Computed values

r2SCAN+rVV10 gives non-crystalline aluminum zirconium oxide (Zr/(Al+Zr) = 0.34) (remark: a learned potential made the glass) a high-frequency dielectric constant ε_∞ of 3.50 and a static dielectric constant ε_0 of 12.9.
r2SCAN+rVV10 predicts that amorphous As28In12Se60 (remark: a learned potential made the glass) has a high-frequency dielectric constant ε_∞ of 8.82 and a static dielectric constant ε_0 of 17.9.
r2SCAN+rVV10 gives amorphous As2Te3 (remark: a learned potential made the glass) a high-frequency dielectric constant ε_∞ of 16.4 and a static dielectric constant ε_0 of 29.0.
r2SCAN+rVV10 gives non-crystalline hafnium barium titanium oxide (Ba/(Hf+Ba+Ti) = 0.28, Ti/(Hf+Ba+Ti) = 0.21) (remark: a learned potential made the glass) a high-frequency dielectric constant ε_∞ of 3.96 and a static dielectric constant ε_0 of 18.2.